Computed values

orthorhombic Bi1 Cs1 Hf2 O6 [Pmc21] by DFT-PBEsol => unit cell volume 289.8 Å³, number of formula units Z 2
tetragonal Cl2 Cs2 Np1 S2 [I4/mmm] by r2SCAN+rVV10 => volume of the unit cell 480.5 Å³, number of atoms in the cell 14
monoclinic As1 Ga1 S2 Y4 [P2/m] by DFT-r2SCAN => cell volume (Z = 1) 186.4 Å³
rhombohedral Ge1 In1 Te3 [R-3] by HSE06+D3 => cell volume V (hexagonal axes) 959.9 Å³, number of formula units Z 6, volume per atom 32.00 Å³
orthorhombic Al5 Ti3 [Pmmm] by DFT-r2SCAN => volume of the unit cell 126.6 Å³, number of formula units Z 1
monoclinic Mn1 O2 Sr2 Te2 Zn1 [Cm] by PET-OMat-S (machine-learned potential) => cell volume 395.7 Å³, number of formula units Z 2
Hg2PdNpO6 [C2/m] by DFT-r2SCAN => conventional cell volume 277.6 Å³, number of formula units Z 2
Cd2Ge2P3Cl3 [C2/m] by PBE+D3(BJ) => cell volume 417.4 Å³, number of atoms in the cell 20
hexagonal Ga2 Pt4 Sc1 Ta1 [P-6m2] by DFT-HSE06 => cell volume 132.8 Å³, number of formula units Z 1
orthorhombic S1 Se1 Ti1 [I212121] by optB88-vdW => cell volume V (12 atoms) 318.4 Å³
tetragonal Co1 Pd1 Ru2 Si8 [P4mm] by MACE-MPA-0 (machine-learned potential) => unit-cell volume (Z = 1) 176.7 Å³, volume per atom 14.72 Å³
C2H2Cl4 [P21/c] by HSE06+D3(BJ) => volume of the unit cell (16 atoms) 282.2 Å³
hexagonal Ca3 Cu1 Si5 [P-62m] by DFT-r2SCAN => unit cell volume (Z = 1) 181.3 Å³, volume per atom 20.15 Å³
monoclinic nickel(II) pyrovanadate [C2/m] by r2SCAN+rVV10 => conventional cell volume 253.9 Å³, number of atoms in the cell 22
monoclinic ordered KTe0.5S1.5 [Cc] by DFT-PBEsol => conventional cell volume (24 atoms) 721.7 Å³
orthorhombic lanthanum(III) iodide [Cmcm] by HSE06+D3 => cell volume 585.6 Å³, number of formula units Z 4
hexagonal C2 Ge1 In1 Sc4 [P-6m2] by DFT-r2SCAN => volume of the unit cell 140.8 Å³, number of formula units Z 1
CuTaO3 [R-3c] by DFT-PBEsol => unit cell volume (hexagonal axes, Z = 6) 327.5 Å³
cubic germanium(II) selenide by DFT-r2SCAN => cell volume 177.1 Å³, number of atoms in the cell 8, volume per atom 22.13 Å³
orthorhombic Ba1 Fe1 H1 Hf1 N2 P1 Sr1 [Pmmn] by DFT-r2SCAN => unit cell volume 277.6 Å³, number of formula units Z 2
tetragonal Au4 Ti1 [I4/m] by PET-MAD-S 1.6 (machine-learned potential) => unit-cell volume 170.5 Å³, number of atoms in the cell 10
orthorhombic H5 In1 Mg1 [Immm] by DFT-r2SCAN => unit cell volume 167.8 Å³, number of atoms in the cell 14, volume per atom 11.98 Å³
CdPuF6 [R-3m] by r2SCAN+U => unit cell volume (hexagonal axes) 503.3 Å³, number of formula units Z 3, volume per atom 20.97 Å³
tetragonal In1 Nb1 O6 Sr2 [P4/mmm] by DFT-r2SCAN => volume of the conventional unit cell (10 atoms) 137.6 Å³, volume per atom 13.76 Å³
monoclinic Ca2 Ir1 Ni2 [C2/c] by DFT-r2SCAN => volume of the unit cell 378.0 Å³, number of atoms in the cell 20
cubic ordered Zr0.5Ti0.5 [Pm-3m] by DFT-PBE => cell volume V (2 atoms) 39.90 Å³
tetragonal Hf1 Te4 [P4/mcc] by rev-vdW-DF2 => unit-cell volume (10 atoms) 308.7 Å³, volume per atom 30.87 Å³
delafossite CuGaO2 [R-3m] by r2SCAN+rVV10 => conventional cell volume (hexagonal axes) 129.5 Å³, number of atoms in the cell 12
rhombohedral Ge1 O6 Rb2 Te1 [R3] by DFT-r2SCAN => unit cell volume (hexagonal axes, 30 atoms) 464.4 Å³
hexagonal In2 Te1 [P63/mmc] by DFT-PBEsol => unit-cell volume (6 atoms) 178.0 Å³
In2AsSb [R3m] by DFT (LDA) => cell volume (hexagonal axes, 24 atoms) 735.6 Å³, volume per atom 30.65 Å³
cubic Pb1 Sn1 [Pm-3m] by r2SCAN+rVV10 => unit-cell volume 57.10 Å³, number of formula units Z 1